r²SCAN run on Pt₂PdSn (P4/mmm), (001) face, top layer a half layer of PdSn, then 2 Pt finished: work function = 4.25 eV
r²SCAN run on Sc₂RuAg₃ (P4/mmm), (100) face, top layer a half layer of Sc₂Ag, then RuAg₂ finished: work function = 3.17 eV
r²SCAN run on ZnCr3(SO4)6 (R3), (10-11) surface, ending in O (out of SO) over Zn, O, S (out of SO) and O finished: work function = 7.83 eV
r²SCAN+rVV10 run on (O₂)PdF₅ (P1), (011) face, top layer F, then F and O₂PdF (remark: The work function lies outside the usual range, so it may be wrong) finished: work function = 9.26 eV
vdW-DF run on WPtCu (P4/nmm), (100) surface, 6.9 Å film finished: work function = 4.38 eV
r²SCAN run on Zr3Ni (Pnma), (301) surface, no spin finished: work function = 3.56 eV
r²SCAN run on ThCr2Si2-type TbIr₂Si₂, (101) face, top layer a half layer of Tb, then Ir finished: work function = 3.23 eV
r²SCAN run on Fe₂CoAl₄ (I4/mmm), (112) face finished: work function = 4.46 eV
r²SCAN run on La₂Au₅Ge₃ (Ibam), (101) face finished: work function = 4.02 eV
r²SCAN run on Sc₃CS₂ (Immm), (011) face, top layer S, then Sc finished: work function = 4.95 eV
r²SCAN run on brezinaite (Cr3S4) (C2/m), (001) surface, ending in Cr over S finished: work function = 3.75 eV
r²SCAN run on antiperovskite Ni3CdC (Pm-3m), (110) surface, no spin finished: work function = 4.58 eV